DFT results

formula, space group, method, unit cell volume [Å³], number of formula units Z
Ir4MgZnTi2, I4/mmm, r2SCAN meta-GGA, 229.9, 2